Ca₈Co (space group No. 225); HSE06; volume of the conventional unit cell (36 atoms): 1403 Å³
Ba2ZrNbO6 (space group P4/mmm); PBE; conventional cell volume (10 atoms): 146.3 Å³
InGaAl₂SbAs₃ (space group No. 8); HSE06; unit cell volume: 332.5 Å³; number of atoms in the cell: 16
C15 ZrMo₂ (space group No. 227); PBEsol; volume of the unit cell (Z = 8): 427.9 Å³
CdS (cadmium(II) sulfide) (space group No. 194); r2SCAN+rVV10; unit cell volume (4 atoms): 95.36 Å³
Nb₂VW₃ (space group No. 123); PBEsol; cell volume V (Z = 1): 94.31 Å³
La₂SiBr₂ (space group No. 11); r2SCAN+rVV10; cell volume (Z = 2): 286.7 Å³
La₂Ni (space group No. 140); HSEsol; conventional cell volume: 311.8 Å³; number of atoms in the cell: 12
Ti3PdNi3P4 (space group Pm); SevenNet-l3i5 (machine-learned potential); unit cell volume: 151.2 Å³; number of atoms in the cell: 11
TeO2 (space group Pmc21); HSE06+D3(BJ); conventional cell volume: 359.5 Å³; number of atoms in the cell: 24
BaPdNiGa (space group R3m); MACE-MPA-0 (machine-learned potential); volume of the unit cell (hexagonal axes): 277.4 Å³; number of formula units Z: 3
Eu₂ZnO₂Cl₄ (space group No. 115); r2SCAN; unit cell volume: 190.1 Å³; number of formula units Z: 1
Ni₃PdAu₂ (space group No. 12); r2SCAN; cell volume V (Z = 4): 332.9 Å³; volume per atom: 13.87 Å³
V6RuGa (space group P4/mmm); r2SCAN; unit cell volume (Z = 1): 106.8 Å³
MnAg₃S₄ (space group No. 121); PBEsol; cell volume: 329.5 Å³; number of formula units Z: 2
Ni₃SnO₅ (space group No. 7); r2SCAN+U+rVV10; cell volume V: 727.2 Å³; number of formula units Z: 8; volume per atom: 10.10 Å³
Sr₂LaPt (space group No. 62); r2SCAN; conventional cell volume: 589.4 Å³; number of atoms in the cell: 16
CdZrSeO₆ (space group No. 149); LAK; unit cell volume: 114.2 Å³; number of atoms in the cell: 9; volume per atom: 12.69 Å³
Mg₂Zn₂S₃Te (space group No. 65); r2SCAN; conventional cell volume (16 atoms): 302.7 Å³; volume per atom: 18.92 Å³
TaNbP2 (space group P4/mmm); MACE-MPA-0 (machine-learned potential); unit-cell volume: 60.08 Å³; number of formula units Z: 1; volume per atom: 15.02 Å³
PbRhPAs (space group No. 156); WC; conventional cell volume: 93.05 Å³; number of atoms in the cell: 4
KBH4 (space group P63mc); r2SCAN; conventional cell volume (Z = 2): 163.2 Å³; volume per atom: 13.60 Å³
LaAu2Sn2 (space group P21/m); PET-OMat-S (machine-learned potential); cell volume: 250.4 Å³; number of formula units Z: 2
W₆Ta (space group No. 2); PBEsol; cell volume V (7 atoms): 111.4 Å³